DFT results

Within r2SCAN, monoclinic Al4AuCu5Ga2O12 (P2/m) is found to have a unit cell volume of 249.8 Å³ and a number of formula units Z of 1.
monoclinic Cu8NiRh (P2/m) was studied in PET-OMat-S (machine-learned potential), where its unit cell volume (Z = 1) equals 119.6 Å³.